At the PBEsol level, KTlS in P3m1, No. 156 shows a unit-cell volume (3 atoms) of 92.98 Å³.
At the WC level, NaCd2InS4 in I-42m, No. 121 shows a volume of the conventional unit cell of 407.6 Å³ and a number of formula units Z of 2.